{"compound": "KRu4Sb9Te3", "space_group": "R3", "system": "temperature: 300, grain: 50", "method": "Boltzmann equation in PET-MAD, on a structure that the potential relaxed and DFT didn't", "directionally averaged lattice contribution to the thermal conductivity at 300 K (MLFF + BTE) [W/(m·K)]": 7.17, "lattice contribution to the thermal conductivity at 300 K, maximum over all directions (Boltzmann transport, machine-learnt potential) [W/(m·K)]": 7.67, "lattice thermal conductivity along the least conductive direction at 300 K (BTE, machine-learned potential) [W/(m·K)]": 6.92, "κph anisotropy ratio (max/min, 300 K, MLFF + BTE)": 1.11, "directionally averaged lattice thermal conductivity κL of the isotopically pure crystal at 300 K from the phonon BTE with an ML potential [W/(m·K)]": 7.28, "MLIP-BTE average phonon linewidth normalized by frequency at 300 K [%]": 0.50}
{"compound": "titanium orthosilicate", "space_group": "I41/amd, No. 141", "system": "temperature: 300", "method": "Boltzmann equation in PET-MAD, on a structure that the potential relaxed and DFT didn't", "directionally averaged lattice contribution to the thermal conductivity at 300 K (MLFF + BTE) [W/(m·K)]": 10.24, "lattice contribution to the thermal conductivity at 300 K, maximum over all directions (Boltzmann transport, machine-learnt potential) [W/(m·K)]": 10.28, "lattice thermal conductivity along the least conductive direction at 300 K (BTE, machine-learned potential) [W/(m·K)]": 10.16, "κph anisotropy ratio (max/min, 300 K, MLFF + BTE)": 1.01, "directionally averaged lattice thermal conductivity κL of the isotopically pure crystal at 300 K from the phonon BTE with an ML potential [W/(m·K)]": 10.31, "MLIP-BTE average phonon linewidth normalized by frequency at 300 K [%]": 1.72}
{"compound": "sodium scandium sulfide (NaScS2)", "space_group": "Fd-3m, No. 227", "system": "temperature: 300", "method": "Boltzmann equation in PET-MAD, on a structure that the potential relaxed and DFT didn't", "directionally averaged lattice contribution to the thermal conductivity at 300 K (MLFF + BTE) [W/(m·K)]": 5.31, "lattice contribution to the thermal conductivity at 300 K, maximum over all directions (Boltzmann transport, machine-learnt potential) [W/(m·K)]": 5.31, "lattice thermal conductivity along the least conductive direction at 300 K (BTE, machine-learned potential) [W/(m·K)]": 5.31, "κph anisotropy ratio (max/min, 300 K, MLFF + BTE)": 1.00, "directionally averaged lattice thermal conductivity κL of the isotopically pure crystal at 300 K from the phonon BTE with an ML potential [W/(m·K)]": 5.33, "MLIP-BTE average phonon linewidth normalized by frequency at 300 K [%]": 1.17}
{"compound": "iron osmium aluminum silicide (Fe7Os2Al6Si9)", "space_group": "P-1, No. 2", "system": "temperature: 300", "method": "Boltzmann equation in PET-MAD, on a structure that the potential relaxed and DFT didn't", "directionally averaged lattice contribution to the thermal conductivity at 300 K (MLFF + BTE) [W/(m·K)]": 6.58, "lattice contribution to the thermal conductivity at 300 K, maximum over all directions (Boltzmann transport, machine-learnt potential) [W/(m·K)]": 7.17, "lattice thermal conductivity along the least conductive direction at 300 K (BTE, machine-learned potential) [W/(m·K)]": 6.18, "κph anisotropy ratio (max/min, 300 K, MLFF + BTE)": 1.16, "directionally averaged lattice thermal conductivity κL of the isotopically pure crystal at 300 K from the phonon BTE with an ML potential [W/(m·K)]": 6.61, "MLIP-BTE average phonon linewidth normalized by frequency at 300 K [%]": 1.00}
{"compound": "bismuth oxide (Bi4O7)", "space_group": "P-1, No. 2", "system": "temperature: 300", "method": "Boltzmann equation in PET-MAD, on a structure that the potential relaxed and DFT didn't", "directionally averaged lattice contribution to the thermal conductivity at 300 K (MLFF + BTE) [W/(m·K)]": 1.05, "lattice contribution to the thermal conductivity at 300 K, maximum over all directions (Boltzmann transport, machine-learnt potential) [W/(m·K)]": 1.35, "lattice thermal conductivity along the least conductive direction at 300 K (BTE, machine-learned potential) [W/(m·K)]": 0.79, "κph anisotropy ratio (max/min, 300 K, MLFF + BTE)": 1.71, "directionally averaged lattice thermal conductivity κL of the isotopically pure crystal at 300 K from the phonon BTE with an ML potential [W/(m·K)]": 1.05, "MLIP-BTE average phonon linewidth normalized by frequency at 300 K [%]": 6.73}
{"compound": "GaAlO3", "space_group": "C2/m", "system": "temperature: 300", "method": "Boltzmann equation in PET-MAD, on a structure that the potential relaxed and DFT didn't", "directionally averaged lattice contribution to the thermal conductivity at 300 K (MLFF + BTE) [W/(m·K)]": 24.78, "lattice contribution to the thermal conductivity at 300 K, maximum over all directions (Boltzmann transport, machine-learnt potential) [W/(m·K)]": 33.11, "lattice thermal conductivity along the least conductive direction at 300 K (BTE, machine-learned potential) [W/(m·K)]": 18.33, "κph anisotropy ratio (max/min, 300 K, MLFF + BTE)": 1.81, "directionally averaged lattice thermal conductivity κL of the isotopically pure crystal at 300 K from the phonon BTE with an ML potential [W/(m·K)]": 25.14, "MLIP-BTE average phonon linewidth normalized by frequency at 300 K [%]": 0.95}
{"compound": "zinc tungsten oxide (Zn2W3O8)", "space_group": "P63mc, No. 186", "system": "temperature: 300, grain: 50", "method": "Boltzmann equation in PET-MAD, on a structure that the potential relaxed and DFT didn't", "directionally averaged lattice contribution to the thermal conductivity at 300 K (MLFF + BTE) [W/(m·K)]": 12.07, "lattice contribution to the thermal conductivity at 300 K, maximum over all directions (Boltzmann transport, machine-learnt potential) [W/(m·K)]": 14.66, "lattice thermal conductivity along the least conductive direction at 300 K (BTE, machine-learned potential) [W/(m·K)]": 6.90, "κph anisotropy ratio (max/min, 300 K, MLFF + BTE)": 2.12, "directionally averaged lattice thermal conductivity κL of the isotopically pure crystal at 300 K from the phonon BTE with an ML potential [W/(m·K)]": 12.32, "MLIP-BTE average phonon linewidth normalized by frequency at 300 K [%]": 1.05}
{"compound": "CaSn(BO3)2", "space_group": "R-3, No. 148", "system": "temperature: 300", "method": "Boltzmann equation in PET-MAD, on a structure that the potential relaxed and DFT didn't", "directionally averaged lattice contribution to the thermal conductivity at 300 K (MLFF + BTE) [W/(m·K)]": 11.05, "lattice contribution to the thermal conductivity at 300 K, maximum over all directions (Boltzmann transport, machine-learnt potential) [W/(m·K)]": 12.63, "lattice thermal conductivity along the least conductive direction at 300 K (BTE, machine-learned potential) [W/(m·K)]": 7.89, "κph anisotropy ratio (max/min, 300 K, MLFF + BTE)": 1.60, "directionally averaged lattice thermal conductivity κL of the isotopically pure crystal at 300 K from the phonon BTE with an ML potential [W/(m·K)]": 11.35, "MLIP-BTE average phonon linewidth normalized by frequency at 300 K [%]": 1.28}
{"compound": "CsNaMgBr3Cl", "space_group": "Pmc21, No. 26", "system": "temperature: 300", "method": "Boltzmann equation in PET-MAD, on a structure that the potential relaxed and DFT didn't", "directionally averaged lattice contribution to the thermal conductivity at 300 K (MLFF + BTE) [W/(m·K)]": 0.52, "lattice contribution to the thermal conductivity at 300 K, maximum over all directions (Boltzmann transport, machine-learnt potential) [W/(m·K)]": 0.88, "lattice thermal conductivity along the least conductive direction at 300 K (BTE, machine-learned potential) [W/(m·K)]": 0.33, "κph anisotropy ratio (max/min, 300 K, MLFF + BTE)": 2.65, "directionally averaged lattice thermal conductivity κL of the isotopically pure crystal at 300 K from the phonon BTE with an ML potential [W/(m·K)]": 0.52, "MLIP-BTE average phonon linewidth normalized by frequency at 300 K [%]": 7.81}